First-principles data

YInOSe2 (P4/nmm); DFT-HSE06; conventional cell volume 211.5 Å³; number of atoms in the cell 10; volume per atom 21.15 Å³
C16H14IN3O2 (P1); r²SCAN+rVV10; cell volume 367.8 Å³; number of atoms in the cell 36
Zn2GeO4 (Cmmm); OFR2; conventional cell volume 146.1 Å³; number of atoms in the cell 14; volume per atom 10.44 Å³
Ga2SeS (P63mc); PET-OMat-S+D3(BJ) (machine-learned potential); unit cell volume 184.3 Å³; number of atoms in the cell 8
KScNpCl6 (potassium scandium neptunium chloride) (C2/c); r²SCAN+U; cell volume V 1126 Å³; number of atoms in the cell 36; volume per atom 31.29 Å³
PtS2 (platinum sulfide) (P-3m1); HSE06+D3; unit cell volume (3 atoms) 51.15 Å³
Zr7B10N2 (R-3m); DFT-r2SCAN; volume of the unit cell (hexagonal axes, Z = 3) 608.2 Å³
KBaZrNbO6 (F-43m); DFT (LDA); unit cell volume 529.9 Å³; number of formula units Z 4; volume per atom 13.25 Å³
LiBaAs (lithium barium arsenide) (P-6m2); DFT-PBEsol; unit cell volume 78.52 Å³; number of formula units Z 1; volume per atom 26.17 Å³
LiCa3MgB3N6 (R-3m); DFT-PBEsol; volume of the conventional unit cell (hexagonal axes) 495.5 Å³; number of formula units Z 3
Zr15SnO32 (zirconium tin oxide) (P1); r²SCAN0; unit cell volume (48 atoms) 532.3 Å³; volume per atom 11.09 Å³
NiGaO3 (nickel gallium oxide) (R-3); DFT-r2SCAN; cell volume V (hexagonal axes, 30 atoms) 281.5 Å³
PtPdSTe (R3m); rev-vdW-DF2; conventional cell volume (hexagonal axes) 245.4 Å³; number of atoms in the cell 12
hexagonal CdTe; DFT-PBE; unit-cell volume (4 atoms) 145.8 Å³
intermetallic PdAu4Sn (C2/m); BEEF-vdW; cell volume 227.8 Å³; number of atoms in the cell 12
Mg2PdAgSnSb (Pmm2); r²SCAN+rVV10; cell volume V 129.2 Å³; number of formula units Z 1; volume per atom 21.53 Å³